First-principles data

We ran vdW-DF-cx on Ba2ZrTiN4 (P4mm, #99) and found that its unit-cell volume is 134.6 Å³, its number of formula units Z is 1 and its volume per atom is 16.83 Å³.